Within HSE, Cs2LiAlAs2 (P-4m2) is found to have a theoretical band-gap energy of 1.14 eV. KCePd6Se8 (Pm-3) was studied in r²SCAN, where its theoretical band-gap energy equals 0.00 eV. C6H12O (Pc) was studied in r²SCAN+rVV10, where its theoretical band-gap energy equals 5.95 eV. CsRb3Cu2Sn2 (Pm) (+0.5% biaxial strain in the (010) plane) was studied in HSE, where its theoretical band-gap energy equals 0.00 eV. Within r²SCAN, Sc5Al2 (R-3m) is found to have a theoretical band-gap energy of 0.00 eV. Within TM, K2HfRuO6 (Fm-3m) (on the lattice of K2NbRuO6) is found to have a theoretical band-gap energy of 0.00 eV. Within HSEsol, CeZnIn (P63/mmc) (+2.25% biaxial strain in the (11-20) plane, other dimensions held) is found to have a theoretical band-gap energy of 0.00 eV. HgTe (P3221) was studied in r²SCAN+rVV10, where its theoretical band-gap energy equals 0.69 eV. Experimentally, HgTe (phase not stated) has a band gap of 0.0 eV (zero-gap material).